Simulation summary

Crystal, Space group, Method, Result
Se₂Te₄Ti₃, "P3m1, no. 156", r2SCAN+rVV10, "plasma energy 2.29 eV; v_F,rms 3.85 ×10⁵ m/s; ρ_0λ product 40.5 ×10⁻¹⁶ Ω m²; ħω_p,min 0.47 eV; maximum plasma frequency 2.78 eV; product of bulk resistivity and mean free path (ρ_0λ) along the optimal axis 27.7 ×10⁻¹⁶ Ω m²"
Ag₂F₆Rh, "P2₁/c, no. 14", r²SCAN, "plasma energy 0.69 eV; v_F,rms 0.86 ×10⁵ m/s; ρ_0λ product 93.8 ×10⁻¹⁶ Ω m²; ħω_p,min 0.61 eV; maximum plasma frequency 0.84 eV; product of bulk resistivity and mean free path (ρ_0λ) along the optimal axis 71.6 ×10⁻¹⁶ Ω m²"
B₃MgNi₇, "I4₁/amd, no. 141", r²SCAN, "plasma energy 2.23 eV; v_F,rms 1.88 ×10⁵ m/s; ρ_0λ product 20.9 ×10⁻¹⁶ Ω m²; ħω_p,min 2.19 eV; maximum plasma frequency 2.25 eV; product of bulk resistivity and mean free path (ρ_0λ) along the optimal axis 20.0 ×10⁻¹⁶ Ω m²"
La₂P₄Pt₃Zn, "P4̄m2, no. 115", r²SCAN, "plasma energy 2.55 eV; v_F,rms 4.63 ×10⁵ m/s; ρ_0λ product 40.0 ×10⁻¹⁶ Ω m²; ħω_p,min 1.89 eV; maximum plasma frequency 2.83 eV; product of bulk resistivity and mean free path (ρ_0λ) along the optimal axis 33.5 ×10⁻¹⁶ Ω m²"
K2NbI8, C2/m, r2SCAN+rVV10, "plasma energy 2.16 eV; v_F,rms 6.58 ×10⁵ m/s; ρ_0λ product 106 ×10⁻¹⁶ Ω m²; ħω_p,min 0.09 eV; maximum plasma frequency 3.74 eV; product of bulk resistivity and mean free path (ρ_0λ) along the optimal axis 35.6 ×10⁻¹⁶ Ω m²"
Ag₄LaSr, "Immm, no. 71", r²SCAN, "plasma energy 4.12 eV; v_F,rms 4.57 ×10⁵ m/s; ρ_0λ product 15.2 ×10⁻¹⁶ Ω m²; ħω_p,min 3.43 eV; maximum plasma frequency 4.63 eV; product of bulk resistivity and mean free path (ρ_0λ) along the optimal axis 12.9 ×10⁻¹⁶ Ω m²"
Ag₄AuMg, "C2/m, no. 12", r²SCAN, "plasma energy 7.92 eV; v_F,rms 12.4 ×10⁵ m/s; ρ_0λ product 10.1 ×10⁻¹⁶ Ω m²; ħω_p,min 7.34 eV; maximum plasma frequency 8.33 eV; product of bulk resistivity and mean free path (ρ_0λ) along the optimal axis 9.21 ×10⁻¹⁶ Ω m²"
MgNi₄Zn₃, "P4/mmm, no. 123", r²SCAN, "plasma energy 5.35 eV; v_F,rms 6.89 ×10⁵ m/s; ρ_0λ product 12.2 ×10⁻¹⁶ Ω m²; ħω_p,min 4.61 eV; maximum plasma frequency 6.59 eV; product of bulk resistivity and mean free path (ρ_0λ) along the optimal axis 7.96 ×10⁻¹⁶ Ω m²"
Fe7Ni5, Cmmm, r²SCAN, "plasma energy 6.13 eV; v_F,rms 5.03 ×10⁵ m/s; ρ_0λ product 10.4 ×10⁻¹⁶ Ω m²; ħω_p,min 5.93 eV; maximum plasma frequency 6.26 eV; product of bulk resistivity and mean free path (ρ_0λ) along the optimal axis 8.72 ×10⁻¹⁶ Ω m²"
CoFeTaZn, "F4̄3m, no. 216", r²SCAN, "plasma energy 2.53 eV; v_F,rms 2.72 ×10⁵ m/s; ρ_0λ product 22.9 ×10⁻¹⁶ Ω m²"
As₃YZr₂, "Immm, no. 71", r²SCAN, "plasma energy 4.87 eV; v_F,rms 7.25 ×10⁵ m/s; ρ_0λ product 15.5 ×10⁻¹⁶ Ω m²; ħω_p,min 4.48 eV; maximum plasma frequency 5.18 eV; product of bulk resistivity and mean free path (ρ_0λ) along the optimal axis 13.7 ×10⁻¹⁶ Ω m²"
Ge₃Mn₂RuSc₃, "Amm2, no. 38", r²SCAN, "plasma energy 2.25 eV; v_F,rms 2.47 ×10⁵ m/s; ρ_0λ product 25.4 ×10⁻¹⁶ Ω m²; ħω_p,min 0.89 eV; maximum plasma frequency 3.46 eV; product of bulk resistivity and mean free path (ρ_0λ) along the optimal axis 11.2 ×10⁻¹⁶ Ω m²"